Calculated properties

compound	space group	method	remark	result
cubic LaFeO3	Pm-3m	r²SCAN+SOC	another spin order may be lower	total spin moment per formula unit 4.17 μB
Co6Cu	C2/m, #12	HSE06	another spin order may be lower	total magnetic moment 11.38 μB per formula unit
TcIn26P26Se	F-43m, #216	r²SCAN+rVV10	-	total magnetization 0.92 μB per formula unit
YbP	Fm-3m, #225	BEEF-vdW	-	magnetic moment per formula unit 0.00 μB
RbCuH2	Immm	r2SCAN	-	total magnetic moment per formula unit 0.00 μB
FeCoSi	P3m1, #156	HSE06	-	total spin moment per formula unit 3.14 μB
NaBaCdBi	F-43m, #216	r²SCAN+rVV10	-	total magnetic moment per formula unit 0.00 Bohr magnetons
Sc8Te7	I4/mmm, #139	r²SCAN+rVV10	-	total magnetic moment 0.00 μB/formula unit
Rb2MnF6	Fm-3m	LDA+U	-	total magnetization 3.00 μB per formula unit
LaV2OF5	P4/mmm, #123	r²SCAN+U	-	total magnetic moment 0.00 μB per formula unit
Ag2Mn2TeO6	C2/m	PBE+U	-	magnetic moment per formula unit 0.00 μB
ZrMo3N4	Pm-3m, #221	r2SCAN	-	magnetic moment per formula unit 0.60 μB
α-NaFeO2	R-3m, #166	r²SCAN+U	-	magnetic moment 0.00 μB/formula unit
NaCr2F7	C2/c, #15	r2SCAN	-	magnetic moment 0.00 μB per formula unit
ScVH4	P4/mmm, #123	r2SCAN	the magnetic order is undecided	magnetic moment 0.00 μB per formula unit
L21 MnCo2Ge	-	optB88-vdW+SOC	-	magnetic moment 5.00 μB per formula unit
orthorhombic Ta3N5	-	HSE06	-	magnetic moment 0.00 μB/formula unit
NiFe3O6	Cmmm, #65	MS0	another spin order may be lower	total magnetic moment per formula unit 5.30 Bohr magnetons
SeCl4	I41/amd	r2SCAN	-	magnetic moment 0.00 μB/formula unit
Lu5Se2S5	C2/m	r2SCAN	-	total spin moment 0.00 μB/formula unit
SrW2O6	C2/m, #12	r²SCAN+U	the magnetic order is undecided	total spin moment 2.00 μB per formula unit
Sm2Rh15	C2/m, #12	PBE	4f moments left out	net moment per formula unit 0.00 μB
Al2ReO3(CN)3	R3, #146	r2SCAN	-	total spin moment 0.00 μB/formula unit
Rb2Tl3InCr6O24	C2/m, #12	r²SCAN+rVV10	-	magnetic moment per formula unit 0.00 μB